Computed values

crystal & space group & functional & r2SCAN Sommerfeld coefficient [mJ/(mol K²)] \\
\hline
Pd$_3$Te$_4$ & Fd$\bar{3}$m, no. 227 & r²SCAN with the coupling to phonons & 14.37 \\
LiSc$_4$O$_5$ & I4/m, no. 87 & r²SCAN with the coupling to phonons & 9.86 \\
Y2Pt3Ge5 & Cmc21 & r²SCAN with the coupling to phonons & 8.77 \\
Sc$_3$AsTe$_2$ & C2/c, no. 15 & r²SCAN with the coupling to phonons & 11.59 \\